DFT results

Within r²SCAN+rVV10 shifted to the HSE06 gap, triclinic C29H29NO8S2 (P1, triclinic) is found to have a refractive index (589 nm, nearly ⊥ bc plane) of 1.64, a RI at 589 nm (vibration direction 40° from b) of 1.74 and an index of refraction at 589 nm for light polarized 33° from the c-axis of 1.81. Within r²SCAN shifted to the HSE06 gap, hexagonal Ca3Co(CN)3 (P6_3/m, hexagonal) is found to have a n(E ⊥ c) at 589 nm of 3.61 and a refractive index nc at 589 nm of 2.49. Within r²SCAN shifted to the HSE06 gap, YZr9O20 (P1) is found to have an index of refraction at 589 nm for light polarized 27° from the c-axis of 2.26, an index of refraction at 589 nm along a principal axis tilted 51° from a of 2.30 and an index of refraction at 589 nm along a principal axis tilted 39° from a of 2.57. rhombohedral AgNbBr6 (R-3, rhombohedral) was studied in r²SCAN+rVV10 shifted to the HSE06 gap, where its n(E ⊥ c) at 589 nm equals 3.43 and its refractive index nc at 589 nm equals 4.28. Within r²SCAN+rVV10 shifted to the HSE06 gap, monoclinic N2S3O2 (C2/c, monoclinic) is found to have an index of refraction at 589 nm for light polarized 24° from the c-axis of 1.74, a real part of the refractive index for E ∥ b at 589 nm of 1.99 and an index of refraction at 589 nm along a principal axis tilted 17° from a of 3.96. monoclinic AlPoBr (P2_1/c, monoclinic) was studied in r²SCAN+rVV10 shifted to the HSE06 gap, where its refractive index (589 nm, nearly ⊥ bc plane) equals 2.39, its real part of the refractive index for E ∥ b at 589 nm equals 2.60 and its index of refraction at 589 nm for light polarized 6° from the c-axis equals 2.65. Within r²SCAN+rVV10 shifted to the HSE06 gap, triclinic C32H36Al2Cl2CrN2S2 (P-1, triclinic) is found to have an index of refraction at 589 nm for light polarized 30° from the c-axis of 1.64, a RI at 589 nm (vibration direction 40° from b) of 1.85 and an index of refraction at 589 nm along a principal axis tilted 23° from a of 1.88. Within r²SCAN shifted to the HSE06 gap, orthorhombic silver fluoroborate (Cmcm, orthorhombic) is found to have a refractive index n along [100] at λ = 589 nm of 1.44, a real part of the refractive index for E ∥ b at 589 nm of 1.45 and a refractive index nc at 589 nm of 1.44. perovskite YFO was studied in r²SCAN+U shifted to the HSE06 gap, where its refractive index n along [100] at λ = 589 nm equals 2.28, its real part of the refractive index for E ∥ b at 589 nm equals 2.22 and its refractive index nc at 589 nm equals 2.26. Within r²SCAN shifted to the HSE06 gap, MgGaAlF6 (P312) is found to have a n(E ⊥ c) at 589 nm of 1.52 and a refractive index nc at 589 nm of 1.51. Within r²SCAN+rVV10 shifted to the HSE06 gap, triclinic C30H32N6O2 (P-1, triclinic) is found to have an index of refraction at 589 nm for light polarized 40° from the c-axis of 1.59, an index of refraction at 589 nm along a principal axis tilted 22° from a of 1.86 and a RI at 589 nm (vibration direction 34° from b) of 2.06. Within r²SCAN+U+rVV10 shifted to the HSE06 gap, Rb2KMn3Br9 (R-3m) is found to have a n(E ⊥ c) at 589 nm of 1.87 and a refractive index nc at 589 nm of 1.88. rhombohedral CoFe5(PO4)6 (R3, rhombohedral) was studied in r²SCAN+U shifted to the HSE06 gap, where its n(E ⊥ c) at 589 nm equals 1.97 and its refractive index nc at 589 nm equals 1.96. Within r²SCAN shifted to the HSE06 gap, monoclinic KH2Cl3 (C2/c, monoclinic) is found to have an index of refraction at 589 nm for light polarized 36° from the c-axis of 1.52, a real part of the refractive index for E ∥ b at 589 nm of 1.65 and an index of refraction at 589 nm along a principal axis tilted 13° from a of 1.68. rhombohedral Tl4La3YS8 (R-3m, rhombohedral) was studied in r²SCAN+rVV10 shifted to the HSE06 gap, where its n(E ⊥ c) at 589 nm equals 2.72 and its refractive index nc at 589 nm equals 2.76. rhombohedral CsLi2LaI6 (R-3, rhombohedral) was studied in r²SCAN+rVV10 shifted to the HSE06 gap, where its n(E ⊥ c) at 589 nm equals 1.87 and its refractive index nc at 589 nm equals 1.84. monoclinic C15H11BrF3NO2S (P2_1, monoclinic) was studied in r²SCAN+rVV10 shifted to the HSE06 gap, where its refractive index at 589 nm normal to the bc plane equals 1.69, its real part of the refractive index for E ∥ b at 589 nm equals 1.71 and its refractive index nc at 589 nm equals 1.87. monoclinic IrSn3S (C2/c, monoclinic) was studied in r²SCAN shifted to the HSE06 gap, where its n(589 nm, E ⊥ ab) equals 4.29, its refractive index n along [100] at λ = 589 nm equals 4.47 and its real part of the refractive index for E ∥ b at 589 nm equals 5.13. Within r²SCAN shifted to the HSE06 gap, rhombohedral Ba2CuReO6 (R-3m, rhombohedral) is found to have a n(E ⊥ c) at 589 nm of 2.60 and a refractive index nc at 589 nm of 3.48. Within r²SCAN+rVV10 shifted to the HSE06 gap, rhombohedral RbBiCu2Cl6 (R-3, rhombohedral) is found to have a n(E ⊥ c) at 589 nm of 1.99 and a refractive index nc at 589 nm of 1.81. Cu4GeP10 (R3m) was studied in r²SCAN shifted to the HSE06 gap, where its n(E ⊥ c) at 589 nm equals 4.28 and its refractive index nc at 589 nm equals 4.51. Li2SrPaBr8 (P-1) was studied in r²SCAN+rVV10 shifted to the HSE06 gap, where its RI at 589 nm (vibration direction 42° from b) equals 1.74, its index of refraction at 589 nm for light polarized 19° from the c-axis equals 1.76 and its index of refraction at 589 nm along a principal axis tilted 36° from a equals 1.77. Within r²SCAN shifted to the HSE06 gap, orthorhombic NaVOF4·H2O (Pna2_1, orthorhombic) is found to have a refractive index n along [100] at λ = 589 nm of 1.63, a real part of the refractive index for E ∥ b at 589 nm of 1.62 and a refractive index nc at 589 nm of 1.59. tetragonal Ag2ScInS4 (I-4, tetragonal) was studied in r²SCAN shifted to the HSE06 gap, where its n(E ⊥ c) at 589 nm equals 2.57 and its refractive index nc at 589 nm equals 2.58. Within r²SCAN shifted to the HSE06 gap, double perovskite Sr2CaMoO6 is found to have an index of refraction at 589 nm along a principal axis tilted 55° from a of 2.18, a real part of the refractive index for E ∥ b at 589 nm of 2.19 and an index of refraction at 589 nm for light polarized 20° from the c-axis of 2.19. trigonal SrSnIrO6 (P-31c, trigonal) was studied in r²SCAN shifted to the HSE06 gap, where its n(E ⊥ c) at 589 nm equals 3.14 and its refractive index nc at 589 nm equals 2.42. orthorhombic K2InMoF6 (Pmmn, orthorhombic) was studied in r²SCAN+U shifted to the HSE06 gap, where its refractive index n along [100] at λ = 589 nm equals 1.70, its real part of the refractive index for E ∥ b at 589 nm equals 1.67 and its refractive index nc at 589 nm equals 1.61. rhombohedral ZnAl4As4Se (R3m, rhombohedral) was studied in r²SCAN shifted to the HSE06 gap, where its n(E ⊥ c) at 589 nm equals 2.99 and its refractive index nc at 589 nm equals 3.02. Within r²SCAN+U shifted to the HSE06 gap, tetragonal CrV2O4 (I4_1/a, tetragonal) is found to have a n(E ⊥ c) at 589 nm of 3.23 and a refractive index nc at 589 nm of 3.19. CsRbSiTeSe2 (C2/m) was studied in r²SCAN+rVV10 shifted to the HSE06 gap, where its real part of the refractive index for E ∥ b at 589 nm equals 2.05, its refractive index at 589 nm normal to the bc plane equals 2.20 and its refractive index nc at 589 nm equals 2.31. orthorhombic NaTlCaCl4 (Imma, orthorhombic) was studied in r²SCAN shifted to the HSE06 gap+SOC, where its refractive index n along [100] at λ = 589 nm equals 1.81, its real part of the refractive index for E ∥ b at 589 nm equals 1.78 and its refractive index nc at 589 nm equals 1.79. monoclinic Na2Ga2O2SeS (Pm, monoclinic) was studied in r²SCAN shifted to the HSE06 gap, where its refractive index (589 nm, nearly ⊥ bc plane) equals 1.89, its index of refraction at 589 nm for light polarized 7° from the c-axis equals 1.97 and its real part of the refractive index for E ∥ b at 589 nm equals 2.16.